Calculated properties

When BaIr2BP (space group I4mm) is calculated with DFT-PBEsol, the bulk resistivity × MFP, basal plane is 33.86 10⁻¹⁶ Ω m², the c-axis resistivity scaling figure of merit (ρ_0λ) is 26.08 10⁻¹⁶ Ω m², the polycrystalline Poisson's ratio ν (Hill average) is 0.243, the polycrystalline P-wave velocity is 4.398 km/s, the speed of sound (shear waves, polycrystal) is 2.562 km/s and the elastic Debye temperature θ_D is 321.9 K.

When the Ti-Zn-Al compound Ti2ZnAl (space group P4/mmm) is calculated with DFT (r2SCAN), the bulk resistivity × MFP, basal plane is 8.687 10⁻¹⁶ Ω m² and the c-axis resistivity scaling figure of merit (ρ_0λ) is 17.32 10⁻¹⁶ Ω m².

When the titanium aluminum nitride Ti2AlN (space group R3m) is calculated with BEEF-vdW, the bulk resistivity × MFP, basal plane is 12.79 10⁻¹⁶ Ω m² and the c-axis resistivity scaling figure of merit (ρ_0λ) is 20.20 10⁻¹⁶ Ω m².

When the Ta-Rh compound TaRh (space group P4/mmm) is calculated with DFT (r2SCAN), the bulk resistivity × MFP, basal plane is 6.347 10⁻¹⁶ Ω m² and the c-axis resistivity scaling figure of merit (ρ_0λ) is 6.222 10⁻¹⁶ Ω m².

When the Ti-Nb-Mo-Zn compound TiNbMoZn (space group P4mm) is calculated with DFT (r2SCAN), the bulk resistivity × MFP, basal plane is 10.71 10⁻¹⁶ Ω m² and the c-axis resistivity scaling figure of merit (ρ_0λ) is 12.50 10⁻¹⁶ Ω m².

We ran DFT (r2SCAN) on the Au-Ag-Cu compound Au2AgCu (space group P4/mmm) and found that its bulk resistivity × MFP, basal plane is 7.861 10⁻¹⁶ Ω m² and its c-axis resistivity scaling figure of merit (ρ_0λ) is 11.41 10⁻¹⁶ Ω m².

When the cadmium yttrium tin nitride Cd2YSnN (space group P4/mmm) is calculated with DFT (r2SCAN), the bulk resistivity × MFP, basal plane is 26.80 10⁻¹⁶ Ω m², the c-axis resistivity scaling figure of merit (ρ_0λ) is 39.76 10⁻¹⁶ Ω m², the polycrystalline Poisson's ratio ν (Hill average) is 0.292, the polycrystalline P-wave velocity is 4.397 km/s, the speed of sound (shear waves, polycrystal) is 2.383 km/s and the elastic Debye temperature θ_D is 289.9 K.

We ran DFT-PBEsol on the barium gallium silicide BaGaSi (space group P-6m2) and found that its bulk resistivity × MFP, basal plane is 16.40 10⁻¹⁶ Ω m² and its c-axis resistivity scaling figure of merit (ρ_0λ) is 44.91 10⁻¹⁶ Ω m².

We ran DFT (r2SCAN) on fluorite-type CoSi2 (space group Fm-3m) (+2% biaxial strain in the (001) plane, other dimensions held) and found that its bulk resistivity × MFP, basal plane is 9.421 10⁻¹⁶ Ω m², its c-axis resistivity scaling figure of merit (ρ_0λ) is 9.900 10⁻¹⁶ Ω m², its strain energy is 12.63 meV/atom and its average in-plane stress (tensile positive) is 7.718 GPa.

We ran DFT (r2SCAN) on gold (ε_biax = +3% in the (111) plane) and found that its bulk resistivity × MFP, basal plane is 8.715 10⁻¹⁶ Ω m², its c-axis resistivity scaling figure of merit (ρ_0λ) is 8.403 10⁻¹⁶ Ω m² and its average in-plane stress (tensile positive) is 2.884 GPa.